Crystal  Space group  Method  Remark  Result
TaOI2Br  C2/m  HSE06+D3  -  unit-cell volume 561.6 Å³; number of atoms in the cell 20
intermetallic Rh2Pd4Pt5  C2/m  DFT-r2SCAN  -  volume of the unit cell 329.1 Å³; number of atoms in the cell 22
cubic cesium tin triiodide  -  DFT-PBEsol  -  conventional cell volume (Z = 1) 233.5 Å³; volume per atom 46.71 Å³
TaFeP (tantalum iron phosphide)  P-62m  DFT-r2SCAN  -  cell volume (9 atoms) 115.3 Å³
K4O2Br3  C2/c  r²SCAN+rVV10  -  unit-cell volume 1063 Å³; number of atoms in the cell 36
intermetallic Nb3Mo3CuAl  R3  MACE-MPA-0 (machine-learned potential)  -  unit cell volume (hexagonal axes, 24 atoms) 385.8 Å³
Mo10Si5P  I422  DFT-r2SCAN  -  unit cell volume 451.8 Å³; number of formula units Z 2
Sr4CaO5  R-3m  DFT-HSE06  -  volume of the conventional unit cell (hexagonal axes) 492.9 Å³; number of formula units Z 3
tritin tetroxide  P2_1/c  r²SCAN+rVV10  -  cell volume (14 atoms) 226.1 Å³
BaSrTi2O6  I4mm  DFT-r2SCAN  -  unit cell volume (20 atoms) 249.2 Å³; volume per atom 12.46 Å³
intermetallic YZn4Ga3  P4/mmm  DFT-r2SCAN  -  cell volume (8 atoms) 140.7 Å³
Bi2O3  P213  r²SCAN+rVV10  -  cell volume V (Z = 4) 363.0 Å³
HAlSe2  Cm  PET-OMAD-S (machine-learned potential)  -  conventional cell volume (8 atoms) 152.6 Å³; volume per atom 19.08 Å³
Sc3AlO6 (scandium aluminum oxide)  Cm  DFT-PBE  -  cell volume (Z = 2) 231.2 Å³
Zr2WMoS8 (zirconium tungsten molybdenum sulfide)  P3m1  GFN1-xTB (tight binding)  doubtful: it relaxed to a cell whose proportions differ from the given one's by over 8%  unit cell volume 230.9 Å³; number of formula units Z 1
VCr2O6 (vanadium chromium oxide)  P4_2/mnm  DFT-PBEsol  -  conventional cell volume 171.0 Å³; number of formula units Z 2; volume per atom 9.502 Å³
Mg2Zr3TiO10 (magnesium zirconium titanium oxide)  Cm  DFT-HSE06  -  unit cell volume 411.8 Å³; number of formula units Z 2; volume per atom 12.87 Å³
intermetallic AgIn5  P-62m  BEEF-vdW  -  volume of the conventional unit cell (6 atoms) 161.1 Å³; volume per atom 26.85 Å³
NiCaP2O7  P-1  r²SCAN+U  -  unit-cell volume 248.8 Å³; number of formula units Z 2
TaNbAsP  Imm2  LAK  -  unit cell volume 136.4 Å³; number of atoms in the cell 8
Pb2TiHfO6  P4/mmm  DFT-PBE  -  volume of the unit cell 134.9 Å³; number of formula units Z 1; volume per atom 13.49 Å³
CaScCu2Pb2  P-3m1  DFT-PBEsol  -  unit cell volume 128.7 Å³; number of formula units Z 1; volume per atom 21.44 Å³
lithium yttrium molybdate  P-1  DFT-r2SCAN  -  conventional cell volume 311.0 Å³; number of formula units Z 2
TiWNi2Si2 (titanium tungsten nickel silicide)  P2_1/m  SevenNet-0 (machine-learned potential)  -  cell volume V 156.7 Å³; number of atoms in the cell 12
SnSi3C4  R3m  SevenNet-0 (machine-learned potential)  -  conventional cell volume (hexagonal axes) 301.5 Å³; number of formula units Z 3
intermetallic YTi2Ni9  R-3m  DFT-PBEsol  -  unit-cell volume (hexagonal axes, Z = 3) 448.6 Å³
scandium tantalate  C2/c  PET-OMat-S+D3(BJ) (machine-learned potential)  -  unit-cell volume (24 atoms) 266.2 Å³
cubic calcium fluoride  -  DFT (LDA)  -  volume of the conventional unit cell 151.0 Å³; number of formula units Z 4; volume per atom 12.59 Å³
perovskite cesium cadmium fluoride  -  PET-MAD-S 1.6 (machine-learned potential)  -  conventional cell volume (5 atoms) 89.47 Å³; volume per atom 17.89 Å³
Ru3V3NbTa2Ti3  Cmm2  DFT-r2SCAN  -  volume of the conventional unit cell 363.8 Å³; number of formula units Z 2; volume per atom 15.16 Å³
KBiF4 (potassium bismuth fluoride)  P4/mmm  DFT (LDA)  -  unit cell volume (6 atoms) 93.29 Å³
TiCu2Al3  Cmmm  DFT-r2SCAN  -  unit cell volume 168.6 Å³; number of formula units Z 2